Computed values

## O2 Ru1 S1 Sr1 [P4/mmm]
DFT (PBE) results
remark: doubtful
total magnetic moment per atom: 0.1 μ_B/atom

## sodium nickel sulfide (NaNi2S2) [P-3m1]
r2SCAN meta-GGA results
total magnetic moment per atom: 0.0 μ_B/atom